Zr6Pb2O (space group P4/mnc, No. 128); DFT (r2SCAN); cell volume V: 369.4 Å³; number of formula units Z: 2
PtPd2NiGe4 (space group Pm, No. 6); PET-OMat-S (machine-learned potential); cell volume V: 128.1 Å³; number of atoms in the cell: 8
KCu2Se2 (space group I4/mmm, No. 139); DFT (PBEsol); cell volume V (10 atoms): 206.6 Å³
Cs3Ce2ThTe6 (space group C2/m); r2SCAN+rVV10; cell volume V (Z = 2): 997.2 Å³; volume per atom: 41.55 Å³
KIn3F4 (space group Pm, No. 6); PET-MAD-S 1.6 (machine-learned potential); cell volume V (Z = 1): 161.9 Å³
HgWO4 (space group I41/a); DFT (r2SCAN); cell volume V: 316.2 Å³; number of atoms in the cell: 24; volume per atom: 13.17 Å³
IrBi2 (space group P2_1/c, No. 14); r2SCAN+rVV10; cell volume V: 296.3 Å³; number of formula units Z: 4; volume per atom: 24.69 Å³
Be3TiN3 (space group P63/mmc); r2SCAN+rVV10; cell volume V (Z = 2): 105.7 Å³
SnSiO4 (space group P321, No. 150); rigid-ion Morse (force field); cell volume V (12 atoms): 243.0 Å³; volume per atom: 20.25 Å³
Ti3Pt3GeSi2 (space group Imm2, No. 44); SevenNet-0 (machine-learned potential); cell volume V: 312.9 Å³; number of atoms in the cell: 18
AlSbSe2Te (space group P3m1, No. 156); rev-vdW-DF2; cell volume V: 129.0 Å³; number of atoms in the cell: 5
MgScRh4 (space group F-43m, No. 216); DFT (PBEsol); cell volume V (Z = 4): 377.9 Å³
Pb3S2Se (space group Cmcm); DFT (PBEsol); cell volume V (24 atoms): 774.5 Å³
C40 tantalum disilicide (space group P6_222, No. 180); DFT (r2SCAN); cell volume V: 129.7 Å³; number of atoms in the cell: 9
BaMgTa2O6 (space group Fm-3m); DFT (r2SCAN); cell volume V (Z = 4): 525.6 Å³; volume per atom: 13.14 Å³
TiPt2Cu (space group P4/mmm, No. 123); r2SCAN+rVV10; cell volume V (4 atoms): 56.72 Å³; volume per atom: 14.18 Å³
LuPt2Ni (space group P4/mmm, No. 123); DFT (r2SCAN); cell volume V: 63.07 Å³; number of atoms in the cell: 4; volume per atom: 15.77 Å³
Cs2GeH6 (space group Fm-3m, No. 225); PET-MAD-S 1.6+D3(BJ) (machine-learned potential); cell volume V (Z = 4): 630.5 Å³
YScPt4In2 (space group P-6m2, No. 187); DFT (r2SCAN); cell volume V: 155.4 Å³; number of formula units Z: 1; volume per atom: 19.43 Å³
Sr2ScNbO6 (space group P4/mmm); rSCAN; cell volume V (10 atoms): 134.7 Å³
Zr2InB2 (space group Cmmm, No. 65); r2SCAN-L; cell volume V: 154.4 Å³; number of atoms in the cell: 10
lithium calcium germanate (space group I-42m, No. 121); DFT (r2SCAN); cell volume V: 173.0 Å³; number of formula units Z: 2
Ca3Ag2Al (space group P4/mmm); AM05; cell volume V: 145.8 Å³; number of formula units Z: 1
Ga2SbP (space group I-42d, No. 122); DFT (r2SCAN); cell volume V (16 atoms): 386.1 Å³; volume per atom: 24.13 Å³
MgCd3SeTe3 (space group Pm); DFT (PBEsol); cell volume V: 258.4 Å³; number of formula units Z: 1; volume per atom: 32.30 Å³
LiCoF4 (space group P2_1/c, No. 14); DFT (PBE); cell volume V: 135.2 Å³; number of formula units Z: 2
Li2PdH4 (space group I4/mmm, No. 139); DFT (r2SCAN); cell volume V: 131.5 Å³; number of formula units Z: 2
CaMgMo6S8 (space group P1, No. 1); r2SCAN+rVV10; cell volume V (16 atoms): 292.2 Å³
MnBe2P2 (space group P-3m1, No. 164); r2SCAN+rVV10; cell volume V (Z = 1): 69.20 Å³
Fe2Co2Cu5Au3 (space group Cm); DFT (PBEsol); cell volume V: 306.6 Å³; number of formula units Z: 2; volume per atom: 12.77 Å³
titanium(IV) oxide (space group P4_2nm, No. 102); PBEsol+U; cell volume V (Z = 2): 63.89 Å³; volume per atom: 10.65 Å³
Cs2ZnSnTe3Se (space group Cm, No. 8); DFT (PBEsol); cell volume V: 566.8 Å³; number of formula units Z: 2